{"compound": "monoclinic Al₄S₃Se₂Te", "space_group": "No. 8", "method": "HSE06+D3(BJ)", "remark": "doubtful: it includes the strain energy of another functional's geometry", "energy of formation [eV per atom]": -0.95}
{"compound": "monoclinic SnSeO₅", "space_group": "No. 15", "method": "PBEsol", "energy of formation [eV per atom]": -1.03}
{"compound": "orthorhombic SrCdHf₂O₆", "space_group": "No. 63", "method": "r2SCAN", "energy of formation [eV per atom]": -3.21}
{"compound": "triclinic Tl₄Ta₂S₁₁", "space_group": "No. 2", "method": "PBE", "energy of formation [eV per atom]": -0.58}
{"compound": "monoclinic Ba₅P₂", "space_group": "No. 15", "method": "r2SCAN+rVV10", "energy of formation [eV per atom]": -0.87}
{"compound": "orthorhombic Ca₇Tl₃N₂", "space_group": "No. 65", "method": "r2SCAN", "energy of formation [eV per atom]": -0.76}
{"compound": "rhombohedral ScPd₄Ga₂Al", "space_group": "No. 166", "method": "r2SCAN", "energy of formation [eV per atom]": -0.81}
{"compound": "orthorhombic AgCuPtO₄", "space_group": "No. 74", "method": "r2SCAN+U", "energy of formation [eV per atom]": -0.60}